Computed values

## Bi₂Se₃ [C2/m], point defect Sn_Bi, most favourable growth environment for this defect, position 4i, (x, y, z) = (0.02, 0, 0.29)
r2SCAN+rVV10 with HSE06 band edges results
remark: further charges may be stable
formation energy (EF = Eg/2): 1.03 eV

## ScAgSn₂Se₄ [P-1], P-1 ordering
DFT-r2SCAN results
E_f: -0.8 eV/atom

## PtS₂/WSi₂N₄ heterobilayer
HSE06 with r2SCAN's spin-orbit shift results
calculated bandgap of WSi₂N₄: 2.73 eV
calculated bandgap of PtS₂: 2.62 eV

## LaOBr/ZrNBr heterobilayer
r2SCAN+rVV10 results
interlayer binding energy per unit area: 11.5 meV/Å²
van der Waals gap: 3.48 Å
interfacial dipole shift: 0.000211 eV

## Mg(HSeO3)2 [P21/c]
DFT-r2SCAN results
E_f: -1.3 eV/atom

## Y2MgTe4 [Fd-3m]
r2SCAN+rVV10 shifted to the HSE06 gap results
static refractive index n(0): 2.64
high-frequency dielectric constant: 6.96
n at 589 nm: 3.03
photon energy at which the direct absorption coefficient reaches 1 μm⁻¹: 2.26 eV
calculated absorption onset relative to the band gap: 0.96 eV
photon energy at which the direct absorption coefficient reaches 10 μm⁻¹: 2.78 eV

## LaAsS [Pnma], mobile holes (h⁺)
r2SCAN with spin–orbit coupling results
remark: The undoped crystal's own electrons and holes change the coefficient by 10 μV/K or more up to 10¹⁸ per cm³ at 300 K, up to 10¹⁹ at 600 K and up to 10²⁰ at 900 K, and the second set's often at heavier doping and lower temperature too. Those values, of which some even have their sign reversed, hang on the gap, and on giving electrons and holes the same relaxation time. r2SCAN usually makes a gap too narrow. HSE06 gives these bands a gap of 0.10 eV
absolute Seebeck coefficient S(T = 900 K) at doping level N = 1e+18 cm⁻³: -51 μV/K
absolute Seebeck coefficient S(T = 900 K) at doping level N = 1e+19 cm⁻³: -22 μV/K
absolute Seebeck coefficient S(T = 900 K) at doping level N = 1e+20 cm⁻³: 95 μV/K
absolute Seebeck coefficient S(T = 900 K) at doping level N = 1e+21 cm⁻³: 71 μV/K

## shcherbinaite (V₂O₅), point defect Si_V
r2SCAN+rVV10 with HSE06 band edges results
ZPL energy for hole capture by the -1 charge state: 1.96 eV
classical activation barrier to radiationless hole capture at a centre of charge -1: 0.24 eV

## FeNi₆Pd [P4/mmm]
DFT-r2SCAN results
CIELAB lightness L*: 87
CIELAB a* (+ red, − green): -2
CIELAB b*: 2
metric chroma C*ab: 3

## Na₃InCr₂O₆ [C2/m]
r2SCAN+U results
on-site magnetic moment m_Cr: 2.50 μ_B

## Y₃P₂Se [P-3m1]
DFT-r2SCAN results
remark: metallic, and in good metals electrons carry most of the heat
Pugh ratio (K/G): 1.45
longitudinal speed of sound: 5.87 km s⁻¹
transverse elastic wave velocity vt: 3.52 km s⁻¹
Debye-averaged speed of sound: 3.89 km s⁻¹
ΘD: 406 K
κph,min: 0.88 W/(m K)

## Sr2HgGe [Fm-3m]
DFT (LDA) results
remark: without LO-TO splitting
highest Γ-point phonon frequency: 126 cm-1

## NbAuGa [P21/m]
DFT-r2SCAN results
elastic tensor component C46: 1.0 GPa

## Sr2GeSe4 [Ama2], interstitial Sr
r2SCAN+rVV10 with HSE06 band edges results
remark: further charges may be stable
number of singly occupied orbitals in the +2 charge state: 0.00
number of singly occupied orbitals in the +1 charge state: 1

## Ga₂TeSeS [Cc]
r2SCAN+rVV10 results
calculated direct band gap with SOC: 0.73 eV

## delafossite CuScO₂ [R-3m], electron transport
HSE06 with spin–orbit coupling results
maximum power factor per unit relaxation time (PF/τ) at 300 K: 15 ×10¹⁰ W/(m K² s)
maximum power factor per unit relaxation time (PF/τ) at 600 K: 47 ×10¹⁰ W/(m K² s)
maximum power factor per unit relaxation time (PF/τ) at 900 K: 84 ×10¹⁰ W/(m K² s)

## trigonal PtSe₂(0001) on an aragonite-type LaBO₃(100) substrate
r2SCAN+rVV10 with HSE06 band edges results
remark: this method failed a lab check: a barrier's change between two metals on one substrate
electron Schottky barrier: 4.39 eV
hole Schottky barrier: 2.34 eV

## BiTi₄S₈ [C2]
DFT-r2SCAN results
Bader volume averaged over Bi sites: 22.2 Å3
Bader volume averaged over Ti sites: 9.3 Å3
Bader volume averaged over S sites: 27.3 Å3

## Ba₂SrGaO [P4/mmm]
r2SCAN+rVV10 results
mean net atomic charge of Ba from Bader analysis: 1.12 e
mean net atomic charge of Sr from Bader analysis: 1.28 e
mean net atomic charge of Ga from Bader analysis: -2.01 e
mean net atomic charge of O from Bader analysis: -1.52 e

## TiNbCu3Al3 [P4mm]
PET-OMAD-S (machine-learned potential) results
E_f: -0.1 eV/atom

## K₂PuAl₂Sb₄ [C2/m]
r2SCAN+rVV10 results
net magnetic moment μ: 0.0 Bohr magnetons per atom

## C₁₂H₈Cu₂N₄S₃ [P2/c]
r2SCAN+rVV10 results
dNN(C–H): 1.08 Å
dNN(C–N): 1.17 Å
dNN(C–C): 1.38 Å
dNN(C–S): 1.64 Å
dNN(Cu–N): 1.89 Å

## Bi₆SbO₁₂ [R-3]
DFT-r2SCAN results
mean net atomic charge of Bi from Bader analysis: 1.99 e
mean net atomic charge of Sb from Bader analysis: 3.05 e
mean net atomic charge of O from Bader analysis: -1.25 e

## Al2CO [R-3m], +2% biaxial strain in the (11-20) plane
DFT-HSE06 results
average volume per atom: 10 Å3/atom